{"compound": "half-Heusler MnPtSn", "space_group": "F-43m", "method": "PBEsol+DMFT at 600 K with a fixed double counting", "DMFT magnetic-ion character of the band-edge states (lesser of the two edge values, 0 if there is no gap or a broad band defines it) [%]": 0.00, "site-averaged persistent magnetic moment μ_Mn in DMFT [μB]": 3.90}
{"compound": "BaLaTiNbO6", "space_group": "Fdd2, orthorhombic", "system": "double counting: following, bands: pbesol, kelvin: 600", "method": "PBEsol+DMFT at 600 K", "DMFT magnetic-ion character of the band-edge states (lesser of the two edge values, 0 if there is no gap or a broad band defines it) [%]": 0.00}
{"compound": "FeGe2", "space_group": "Cmce, orthorhombic", "system": "double counting: fixed, bands: pbesol, kelvin: 600", "method": "PBEsol+DMFT at 600 K with a fixed double counting", "DMFT magnetic-ion character of the band-edge states (lesser of the two edge values, 0 if there is no gap or a broad band defines it) [%]": 0.00}
{"compound": "CaPd4Si2", "space_group": "P42/mnm, tetragonal", "method": "r2SCAN+DMFT at 600 K with a fixed double counting", "DMFT magnetic-ion character of the band-edge states (lesser of the two edge values, 0 if there is no gap or a broad band defines it) [%]": 0.00}
{"compound": "TiFe2", "space_group": "I4/mmm, tetragonal", "method": "PBEsol+DMFT at 600 K with a fixed double counting", "DMFT magnetic-ion character of the band-edge states (lesser of the two edge values, 0 if there is no gap or a broad band defines it) [%]": 0.00}
{"compound": "Nb2S3", "space_group": "P21/m, monoclinic", "method": "r2SCAN+DMFT at 600 K with a fixed double counting", "DMFT magnetic-ion character of the band-edge states (lesser of the two edge values, 0 if there is no gap or a broad band defines it) [%]": 0.00}
{"compound": "VFeSb", "space_group": "F-43m, cubic", "method": "r2SCAN+DMFT at 600 K with a fixed double counting", "DMFT magnetic-ion character of the band-edge states (lesser of the two edge values, 0 if there is no gap or a broad band defines it) [%]": 0.00, "site-averaged persistent magnetic moment μ_Fe in DMFT [μB]": 0.00}
{"compound": "Ti2MnFe3", "space_group": "R-3m, rhombohedral", "system": "double counting: fixed, kelvin: 600", "method": "r2SCAN+DMFT at 600 K with a fixed double counting", "DMFT magnetic-ion character of the band-edge states (lesser of the two edge values, 0 if there is no gap or a broad band defines it) [%]": 0.00}
{"compound": "Cs2MnS2", "space_group": "Ibam, orthorhombic", "method": "r2SCAN+DMFT at 600 K", "DMFT magnetic-ion character of the band-edge states (lesser of the two edge values, 0 if there is no gap or a broad band defines it) [%]": 23}
{"compound": "rutile NbO2", "method": "PBEsol+DMFT at 600 K", "DMFT magnetic-ion character of the band-edge states (lesser of the two edge values, 0 if there is no gap or a broad band defines it) [%]": 0.00}
{"compound": "Co4Ni8Zn3Ga", "space_group": "P4/mmm, tetragonal", "method": "PBEsol+DMFT at 600 K with a fixed double counting", "DMFT magnetic-ion character of the band-edge states (lesser of the two edge values, 0 if there is no gap or a broad band defines it) [%]": 0.00, "site-averaged persistent magnetic moment μ_Co in DMFT [μB]": 1.20}
{"compound": "TiTa2Co9", "space_group": "P-3m1, trigonal", "system": "double counting: fixed, bands: r2scan, kelvin: 600", "method": "r2SCAN+DMFT at 600 K with a fixed double counting", "DMFT magnetic-ion character of the band-edge states (lesser of the two edge values, 0 if there is no gap or a broad band defines it) [%]": 0.00}
{"compound": "Fe3NiP2", "space_group": "P-62m", "system": "double counting: fixed, bands: r2scan, kelvin: 300", "method": "r2SCAN+DMFT at 300 K with a fixed double counting", "DMFT magnetic-ion character of the band-edge states (lesser of the two edge values, 0 if there is no gap or a broad band defines it) [%]": 0.00}
{"compound": "Sc2Mn3Si", "space_group": "P63/mmc, hexagonal", "system": "double counting: fixed, bands: r2scan, kelvin: 600", "method": "r2SCAN+DMFT at 600 K with a fixed double counting", "DMFT magnetic-ion character of the band-edge states (lesser of the two edge values, 0 if there is no gap or a broad band defines it) [%]": 0.00}
{"compound": "Cr2ZnN", "space_group": "P63/mmc, hexagonal", "system": "double counting: following, bands: r2scan, kelvin: 600", "method": "r2SCAN+DMFT at 600 K", "DMFT magnetic-ion character of the band-edge states (lesser of the two edge values, 0 if there is no gap or a broad band defines it) [%]": 0.00}
{"compound": "FeSiB", "space_group": "C2/m, monoclinic", "method": "r2SCAN+DMFT at 600 K with a fixed double counting", "DMFT magnetic-ion character of the band-edge states (lesser of the two edge values, 0 if there is no gap or a broad band defines it) [%]": 0.00, "site-averaged persistent magnetic moment μ_Fe in DMFT [μB]": 0.45}